compound; case; method; local moment on the manganese atoms nearest the surface [μ_B]
L10 MnIr; (100) slab, top layer half a plane of Mn, then Ir; r²SCAN; 3.97